{"formula": "Fe3GaO", "sg": "Pm-3m, #221", "xc": "PBEsol", "unit cell volume (5 atoms) [Å³]": 53.66}
{"formula": "MnFeGa", "sg": "Pnma, #62", "xc": "r²SCAN", "unit cell volume [Å³]": 158.4, "number of atoms in the cell": 12, "volume per atom [Å³]": 13.20}
{"formula": "CsGdZnTe3", "sg": "Cmcm, #63", "xc": "vdW-DF2", "unit cell volume [Å³]": 967.9, "number of formula units Z": 4}
{"formula": "ordered MnAs1.5P2.5", "sg": "P1, #1", "xc": "HISS", "unit cell volume (10 atoms) [Å³]": 154.2}
{"formula": "LiHgN", "sg": "F-43m, #216", "xc": "PBEsol", "unit cell volume [Å³]": 159.7, "number of formula units Z": 4}
{"formula": "Pb4Se3Te", "sg": "C2/m", "xc": "PET-MAD-S 1.6 (machine-learned potential)", "unit cell volume [Å³]": 495.7, "number of formula units Z": 2}
{"formula": "In6BAsP2Sb4", "sg": "Cm, #8", "xc": "PBEsol", "unit cell volume (Z = 2) [Å³]": 782.0}
{"formula": "Na3ScBr6", "sg": "P21/c, #14", "xc": "HSE06", "unit cell volume [Å³]": 574.8, "number of formula units Z": 2}
{"formula": "CaLu3O2N2", "sg": "R-3m, #166", "xc": "PBE", "unit cell volume (hexagonal axes) [Å³]": 323.5, "number of formula units Z": 3}
{"formula": "NbGe6", "sg": "P6/mmm, #191", "xc": "r²SCAN", "unit cell volume [Å³]": 134.1, "number of formula units Z": 1}
{"formula": "Sr2RuBiO6", "sg": "Fm-3m, #225", "xc": "PBEsol", "unit cell volume (Z = 4) [Å³]": 582.3, "volume per atom [Å³]": 14.56}
{"formula": "Cu2SiSe3", "sg": "Cc, #9", "xc": "r²SCAN", "unit cell volume [Å³]": 495.4, "number of formula units Z": 4}
{"formula": "Li3Y4Mg29", "sg": "P3m1", "xc": "r²SCAN", "unit cell volume (36 atoms) [Å³]": 865.8}
{"formula": "K3RbBeP2", "sg": "R3m, #160", "xc": "PBEsol", "unit cell volume (hexagonal axes, Z = 3) [Å³]": 675.7}
{"formula": "RuIrNi2Al4", "sg": "Pmm2", "xc": "MS-B86bl", "unit cell volume [Å³]": 101.7, "number of formula units Z": 1}
{"formula": "RbGaGeBrCl5", "sg": "P1, #1", "xc": "PBEsol", "unit cell volume [Å³]": 272.9, "number of formula units Z": 1}
{"formula": "CrMoRu6", "sg": "P-6m2, #187", "xc": "r²SCAN", "unit cell volume (Z = 1) [Å³]": 108.2, "volume per atom [Å³]": 13.53}
{"formula": "La2OTe2", "sg": "Ibam", "xc": "PBEsol", "unit cell volume (20 atoms) [Å³]": 544.1, "volume per atom [Å³]": 27.20}
{"formula": "In6Al7", "sg": "R-3m, #166", "xc": "PET-MAD-S 1.6 (machine-learned potential)", "unit cell volume (hexagonal axes, 39 atoms) [Å³]": 805.3}
{"formula": "ScAgS2", "sg": "R3m, #160", "xc": "PBEsol", "unit cell volume (hexagonal axes, 12 atoms) [Å³]": 240.7, "volume per atom [Å³]": 20.06}
{"formula": "InGa2Ge", "sg": "P4/mmm, #123", "xc": "HSE06", "unit cell volume [Å³]": 82.64, "number of formula units Z": 1, "volume per atom [Å³]": 20.66}
{"formula": "SrMoO4 (strontium molybdate(VI))", "sg": "P4/nbm, #125", "xc": "r²SCAN", "unit cell volume [Å³]": 175.0, "number of atoms in the cell": 12}
{"formula": "HoPt3", "sg": "Pm-3m, #221", "xc": "HSE06+D3", "unit cell volume [Å³]": 64.20, "number of formula units Z": 1}
{"formula": "YPt4Au", "sg": "F-43m, #216", "xc": "r²SCAN", "unit cell volume (24 atoms) [Å³]": 424.8, "volume per atom [Å³]": 17.70}
{"formula": "Mo3Si5Ge", "sg": "C2, #5", "xc": "PBEsol", "unit cell volume [Å³]": 242.7, "number of formula units Z": 2, "volume per atom [Å³]": 13.49}
{"formula": "Au2SiS3", "sg": "Cc, #9", "xc": "PBEsol", "unit cell volume [Å³]": 499.7, "number of formula units Z": 4}
{"formula": "Ba3Re2NiO9", "sg": "P63/mmc", "xc": "PBE+U", "unit cell volume (Z = 2) [Å³]": 417.3, "volume per atom [Å³]": 13.91}
{"formula": "CuGaSeTe", "sg": "R3m", "xc": "r²SCAN", "unit cell volume (hexagonal axes) [Å³]": 300.1, "number of atoms in the cell": 12}
{"formula": "CsAgUS3", "sg": "Cmcm, #63", "xc": "r2SCAN+rVV10", "unit cell volume (24 atoms) [Å³]": 653.5}
{"formula": "Pd5Zn21", "sg": "Fmm2, #42", "xc": "r²SCAN", "unit cell volume [Å³]": 1471, "number of atoms in the cell": 104}
{"formula": "Cs2CuCoS2Cl", "sg": "Cccm, #66", "xc": "r²SCAN", "unit cell volume [Å³]": 717.4, "number of atoms in the cell": 28, "volume per atom [Å³]": 25.62}
{"formula": "NbAu2Ag", "sg": "P4/mmm, #123", "xc": "PBEsol", "unit cell volume [Å³]": 67.84, "number of formula units Z": 1}